First-principles data

| formula | symmetry | theory | formation energy [eV atom⁻¹] |
|---|---|---|---|
| BeCu3O4 | P-43m, cubic | N12 | -0.9 |